orthorhombic MoO3 (+1.6% equibiaxial strain in (100)) was studied in r2SCAN+rVV10, where its longest distance from O to its first shell of neighbours equals 1.964 Å and its strain normal to the (100) plane equals -2.091 %.